Computed values

* HfTiMoAl (F-43m): r²SCAN N(EF) 0.66 per eV per atom
* NbAu4Zn (P4/mmm): r²SCAN N(EF) 0.47 per eV per atom
* La3PdPt2In3 (P-62m): r²SCAN N(EF) 0.82 per eV per atom
* V2Pd8Pt (C2/m): r²SCAN N(EF) 0.77 per eV per atom